Calculated properties

Compound; Space group; Case; Method; Remark; Result
AlBN2; Cm; at 3 GPa; PBEsol on HSE06 bands + SOC; -; electron mobility at 300 K (mean over directions) 144.4 cm²/(V s)
PuIn; P4/mmm; -; DFT (r2SCAN); -; "interband ε2 (3 eV) 11; interband ε2 (5 eV) 7.3"
ZrCu4Si2; P42/mnm; (211) surface; RPBE; on (211), nearest to Si and Zr; "barrier to splitting adsorbed H2O in RPBE 0.61 eV; transition-state energy for splitting H2O in RPBE -0.05 eV; energy of H2O's fragments side by side in RPBE -0.82 eV"
TiZrC; P3m1; -; DFT (r2SCAN); -; "lowest optical phonon at the zone centre (negative if imaginary) 210.8 cm⁻¹; resistivity from phonons at 300 K (in the basal plane) 21.76 μΩ cm; resistivity from phonons at 300 K (along c) 50.16 μΩ cm; electron-phonon coupling constant λ 0.276; electrons' mean free path at 300 K 6.604 nm"
orthorhombic perovskite YGaO₃; -; Y vacancy, in the growth that favours it most; r2SCAN with HSE06 band edges; -; formation energy with Fermi level in mid gap 1.84 eV
(1 0 1)-oriented UAl surface; Pmma; -; DFT (r2SCAN); -; surface energy 1.48 J/m²
HfGe₇N₈O₄; Imm2; -; hybrid DFT (HSE06); -; theoretical smallest direct gap 1.183 eV
PuRuF₆; P-1; -; r2SCAN shifted to the HSE06 gap; -; "refractive index at long wavelengths 1.79; electronic permittivity 3.22; refractive index at 589 nm 1.96; birefringence at long wavelengths 0.279; birefringence at 589 nm 0.585; onset of direct absorption at 1 per μm 2.35 eV"